Calculated properties

With DFT (r2SCAN), we obtain for AuKO2 (Cmcm) a unit cell volume of 304.9 Å³, a number of atoms in the cell of 16 and a volume per atom of 19.06 Å³.
With DFT (r2SCAN), we obtain for CrSb31Sc32 (Im-3m) a cell volume V of 3022 Å³, a number of formula units Z of 2 and a volume per atom of 23.61 Å³.
Calculations on Cd3HgTe4 (P-43m) with PET-OMAD-S (machine-learned potential) yield a unit-cell volume of 274.8 Å³ and a number of atoms in the cell of 8.
Calculations on Ca2Ni3Pt (R-3m) with HISS yield a volume of the conventional unit cell (hexagonal axes, Z = 3) of 288.3 Å³.
Calculations on α-FeSO4 (Cmcm) with r2SCAN+U yield a unit cell volume (24 atoms) of 279.1 Å³ and a volume per atom of 11.63 Å³.
Calculations on NbSe4W (P-6m2) with PBE+D3(BJ) yield a cell volume V of 122.8 Å³, a number of atoms in the cell of 6 and a volume per atom of 20.47 Å³.
With vdW-DF3-opt2, we obtain for LiAg2VS3Se (Cm) a cell volume (Z = 2) of 412.6 Å³.
Calculations on Fe2CoPt (Cmcm) with EAM (force field) yield a volume of the conventional unit cell of 185.7 Å³ and a number of formula units Z of 4.
With PET-OMAD-S+D3(BJ) (machine-learned potential), we obtain for In5Ga3Te8 (P3m1) a unit-cell volume of 494.6 Å³ and a number of formula units Z of 1.
With rev-vdW-DF2, we obtain for yellow ITl a volume of the unit cell (8 atoms) of 311.7 Å³.
With DFT (r2SCAN), we obtain for hR24-WB3 (R-3m) a volume of the conventional unit cell (hexagonal axes, 24 atoms) of 219.4 Å³.
Calculations on CdGeS4Sr (Ama2) with r2SCAN+rVV10 yield a unit-cell volume (Z = 4) of 679.6 Å³ and a volume per atom of 24.27 Å³.
Calculations on CRhV2 (R3m) with hybrid DFT (HSE06) yield a cell volume V (hexagonal axes, 12 atoms) of 133.6 Å³.
With DFT (r2SCAN), we obtain for N4Ti5 (I4/m) a unit cell volume (Z = 2) of 188.8 Å³ and a volume per atom of 10.49 Å³.
With DFT-PBEsol, we obtain for Ag7In2 (P-3m1) a unit cell volume (9 atoms) of 159.1 Å³ and a volume per atom of 17.67 Å³.
Calculations on Fe3Ni5 (P4/mmm) with SevenNet-l3i5 (machine-learned potential) yield a unit cell volume (8 atoms) of 90.27 Å³.
Calculations on CaOs4Y (P6_3mc) with DFT-PBEsol yield a unit cell volume (Z = 2) of 209.3 Å³.
With hybrid DFT (HSE06), we obtain for Ge11S2 (Cmcm) a unit-cell volume of 1326 Å³ and a number of atoms in the cell of 52.
Calculations on bronze-phase O2Ti with SevenNet-0 (machine-learned potential) yield a unit cell volume (Z = 8) of 293.3 Å³.
Calculations on AgCo2CuNb2 (Pmma) with DFT-PBEsol yield a unit cell volume of 165.5 Å³, a number of formula units Z of 2 and a volume per atom of 13.80 Å³.
With hybrid DFT (HSE06), we obtain for LaMnNbO6Sr (Pc) a unit cell volume of 263.2 Å³, a number of atoms in the cell of 20 and a volume per atom of 13.16 Å³.
Calculations on CuSbTe3 (Cmc2_1) with DFT-PBEsol yield a unit cell volume (20 atoms) of 602.7 Å³.
With DFT-PBEsol, we obtain for Nb5PbTi2Zr2 (P4/mmm) a volume of the conventional unit cell of 187.7 Å³ and a number of atoms in the cell of 10.
Calculations on Ba5(O2)4(OH)2 (P1) with DFT (r2SCAN) yield a cell volume V (Z = 1) of 267.1 Å³ and a volume per atom of 15.71 Å³.